DFT results

formula & symmetry & case & method & remark & result \\
\hline
C10H16Li4N2O10 & P-1 & holes & r2SCAN + SOC & The holes are so heavy that they may hop rather than move in bands, which the calculation assumes & Seebeck coefficient at 300 K (doping 1e+18 per cm³) 749 μV/K; Seebeck coefficient at 300 K (doping 1e+19 per cm³) 550 μV/K; Seebeck coefficient at 300 K (doping 1e+20 per cm³) 351 μV/K; Seebeck coefficient at 300 K (doping 1e+21 per cm³) 146 μV/K \\
SrO2 & Pnma & holes & r2SCAN + SOC & - & Seebeck coefficient at 300 K (doping 1e+18 per cm³) 681 μV/K; Seebeck coefficient at 300 K (doping 1e+19 per cm³) 484 μV/K; Seebeck coefficient at 300 K (doping 1e+20 per cm³) 295 μV/K; Seebeck coefficient at 300 K (doping 1e+21 per cm³) 146 μV/K \\
LiBr·H$_{2}$O & #63 & holes & r2SCAN + SOC & - & Seebeck coefficient at 300 K (doping 1e+18 per cm³) 706 μV/K; Seebeck coefficient at 300 K (doping 1e+19 per cm³) 508 μV/K; Seebeck coefficient at 300 K (doping 1e+20 per cm³) 313 μV/K; Seebeck coefficient at 300 K (doping 1e+21 per cm³) 142 μV/K \\
Sr$_{2}$AlSiP & #11 & holes & HSE06 + SOC & - & Seebeck coefficient at 300 K (doping 1e+18 per cm³) 416 μV/K; Seebeck coefficient at 300 K (doping 1e+19 per cm³) 226 μV/K; Seebeck coefficient at 300 K (doping 1e+20 per cm³) 82 μV/K \\
Bi$_{3}$ScO$_{6}$ & #14 & holes & r2SCAN + SOC & - & Seebeck coefficient at 300 K (doping 1e+18 per cm³) 610 μV/K; Seebeck coefficient at 300 K (doping 1e+19 per cm³) 414 μV/K; Seebeck coefficient at 300 K (doping 1e+20 per cm³) 238 μV/K; Seebeck coefficient at 300 K (doping 1e+21 per cm³) 102 μV/K \\
Mg$_{4}$P$_{6}$N$_{12}$Te & #217 & holes & r2SCAN + SOC & - & Seebeck coefficient at 300 K (doping 1e+18 per cm³) 650 μV/K; Seebeck coefficient at 300 K (doping 1e+19 per cm³) 452 μV/K; Seebeck coefficient at 300 K (doping 1e+20 per cm³) 260 μV/K; Seebeck coefficient at 300 K (doping 1e+21 per cm³) 103 μV/K \\
BaTiTeO$_{6}$ & #149 & holes & HSE06 + SOC & - & Seebeck coefficient at 300 K (doping 1e+18 per cm³) 700 μV/K; Seebeck coefficient at 300 K (doping 1e+19 per cm³) 502 μV/K; Seebeck coefficient at 300 K (doping 1e+20 per cm³) 310 μV/K; Seebeck coefficient at 300 K (doping 1e+21 per cm³) 141 μV/K \\
NaClO$_{4}$·2H$_{2}$O & #2 & electrons & HSE06 + SOC & - & Seebeck coefficient at 300 K (doping 1e+18 per cm³) -421 μV/K; Seebeck coefficient at 300 K (doping 1e+19 per cm³) -229 μV/K; Seebeck coefficient at 300 K (doping 1e+20 per cm³) -77 μV/K \\
MgMoO$_{4}$·H$_{2}$O & #2 & electrons & HSE06 + SOC & - & Seebeck coefficient at 300 K (doping 1e+18 per cm³) -690 μV/K; Seebeck coefficient at 300 K (doping 1e+19 per cm³) -491 μV/K; Seebeck coefficient at 300 K (doping 1e+20 per cm³) -295 μV/K; Seebeck coefficient at 300 K (doping 1e+21 per cm³) -117 μV/K \\
MgSc2HfN4 & P2/m & holes & r2SCAN + SOC & The undoped crystal's own electrons and holes change the coefficient by 10 μV/K or more up to 10¹⁸ per cm³ at 300 K, up to 10²⁰ at 600 K and up to 10²⁰ at 900 K, and the second set's often at heavier doping and lower temperature too. Those values, of which some even have their sign reversed, hang on the gap, and on giving electrons and holes the same relaxation time. r2SCAN usually makes a gap too narrow. HSE06 gives these bands a gap of 0.72 eV & Seebeck coefficient at 300 K (doping 1e+18 per cm³) 125 μV/K; Seebeck coefficient at 300 K (doping 1e+19 per cm³) 284 μV/K; Seebeck coefficient at 300 K (doping 1e+20 per cm³) 141 μV/K; Seebeck coefficient at 300 K (doping 1e+21 per cm³) 47 μV/K \\
Ca$_{2}$Ti$_{7}$O$_{16}$ & #148 & holes & HSE06 + SOC & - & Seebeck coefficient at 300 K (doping 1e+18 per cm³) 666 μV/K; Seebeck coefficient at 300 K (doping 1e+19 per cm³) 468 μV/K; Seebeck coefficient at 300 K (doping 1e+20 per cm³) 274 μV/K; Seebeck coefficient at 300 K (doping 1e+21 per cm³) 110 μV/K \\
CaSc$_{2}$Te$_{4}$ & #10 & holes & r2SCAN + SOC & The undoped crystal's own electrons and holes change the coefficient by 10 μV/K or more up to 10¹⁸ per cm³ at 300 K, up to 10¹⁹ at 600 K and up to 10²⁰ at 900 K, and the second set's often at heavier doping and lower temperature too. Those values hang on the gap, and on giving electrons and holes the same relaxation time. r2SCAN usually makes a gap too narrow. HSE06 gives these bands a gap of 0.54 eV & Seebeck coefficient at 300 K (doping 1e+18 per cm³) 311 μV/K; Seebeck coefficient at 300 K (doping 1e+19 per cm³) 155 μV/K; Seebeck coefficient at 300 K (doping 1e+20 per cm³) 59 μV/K \\